DFT results

Ga₂Rh₄Y (#62) was studied in DFT-r2SCAN, where its D(EF) equals 0.48 per eV per atom.